Simulation summary

Within vdW-DF-cx, K3YF6 [P21/c] is found to have a unit-cell volume of 377.2 Å³, a number of atoms in the cell of 20 and a volume per atom of 18.86 Å³.